CuPd2Sr6 (space group C2/m, #12) | r²SCAN+rVV10 | electronic density of states at the Fermi level N(E_F) 0.55 per eV per atom
GeV4Se8 (space group Imm2, #44) | r²SCAN | electronic density of states at the Fermi level N(E_F) 0.39 per eV per atom
NbTi5N6 (space group C2/m, #12) | r²SCAN | electronic density of states at the Fermi level N(E_F) 0.43 per eV per atom
W8LaO24 (space group I4/mmm, #139) | r²SCAN+U | electronic density of states at the Fermi level N(E_F) 0.13 per eV per atom
Al6YSr (space group Pmm2, #25) | r²SCAN | electronic density of states at the Fermi level N(E_F) 0.41 per eV per atom
Ag2AuGe (space group F-43m) | r²SCAN | electronic density of states at the Fermi level N(E_F) 0.19 per eV per atom
Ga2MgCa3 (space group P4/mmm, #123) | r²SCAN | electronic density of states at the Fermi level N(E_F) 0.53 per eV per atom
SnNi6Ge (space group P-6m2, #187) | r²SCAN | electronic density of states at the Fermi level N(E_F) 0.52 per eV per atom
CaLa2YRh (space group P4/mmm) | r²SCAN | electronic density of states at the Fermi level N(E_F) 1.34 per eV per atom
V4YCa3O12 (space group Pm, #6) | r²SCAN+U | electronic density of states at the Fermi level N(E_F) 0.094 per eV per atom
Ti4GeSe8 (space group R-3m) | r²SCAN | electronic density of states at the Fermi level N(E_F) 0.47 per eV per atom
Ga4PtBa (space group Pmma, #51) | r²SCAN | electronic density of states at the Fermi level N(E_F) 0.27 per eV per atom
RhMnMoGe (space group F-43m, #216) | r²SCAN | electronic density of states at the Fermi level N(E_F) 0.43 per eV per atom
Al3Zr5Mg (space group P63/mcm, #193) | r²SCAN | electronic density of states at the Fermi level N(E_F) 0.76 per eV per atom
Au2Mg2Sc (space group Pmmn, #59) | r²SCAN | electronic density of states at the Fermi level N(E_F) 0.76 per eV per atom
Nb3NiSe6 (space group P6322, #182) | r²SCAN | electronic density of states at the Fermi level N(E_F) 0.34 per eV per atom
ZnPt2Mg (space group P4/mmm, #123) | r²SCAN | electronic density of states at the Fermi level N(E_F) 0.22 per eV per atom
La2Ni2Al (space group Cmmm) | r²SCAN | electronic density of states at the Fermi level N(E_F) 0.63 per eV per atom
Ag2TeSe3 (space group Immm) | r²SCAN | electronic density of states at the Fermi level N(E_F) 0.26 per eV per atom
Zn4AgRh3 (space group P4/mmm, #123) | r²SCAN | electronic density of states at the Fermi level N(E_F) 0.36 per eV per atom
Ni4IrPt3 (space group C2/m) | r²SCAN | electronic density of states at the Fermi level N(E_F) 0.98 per eV per atom